Computed values

Formula & Symmetry & Method & Result \\
\hline
orthorhombic MgPt$_2$In & Cmcm & DFT-HSE06 & unit cell volume (Z = 4) 265.9 Å³ \\
rhombohedral Sr$_4$MnO$_5$ & R$\bar{3}$m & r2SCAN+U & unit cell volume (hexagonal axes) 473.1 Å³; number of formula units Z 3 \\
monoclinic AlB$_2$N$_3$ & Cm & PBE+D3(BJ) & unit cell volume (Z = 4) 223.2 Å³ \\
tetragonal CoPt & P4/nmm & DFT-r2SCAN & unit cell volume (4 atoms) 52.80 Å³; volume per atom 13.20 Å³ \\
PbGa2Te4 & I422 & r2SCAN+rVV10 & unit cell volume 442.3 Å³; number of formula units Z 2 \\
trigonal Ni$_2$Ga$_2$Si & P$\bar{3}$m1 & DFT-r2SCAN & unit cell volume 65.05 Å³; number of formula units Z 1 \\
cubic LaCd$_3$ & Fm$\bar{3}$m & DFT-r2SCAN & unit cell volume 401.0 Å³; number of atoms in the cell 16 \\
tetragonal LaPrAl$_2$O$_6$ & I$\bar{4}$2m & DFT-r2SCAN & unit cell volume (20 atoms) 216.4 Å³ \\
monoclinic SnPtS$_3$Se & Cm & r2SCAN+D3(BJ) & unit cell volume (12 atoms) 265.9 Å³ \\
Ga2Al2PSb2As & C2 & r2SCAN-L & unit cell volume 401.3 Å³; number of atoms in the cell 16 \\
triclinic W$_7$TeO$_{24}$ & P1 & DFT-r2SCAN & unit cell volume 414.7 Å³; number of atoms in the cell 32 \\
cubic CuGaGe & F$\bar{4}$3m & DFT-r2SCAN & unit cell volume (12 atoms) 195.2 Å³; volume per atom 16.27 Å³ \\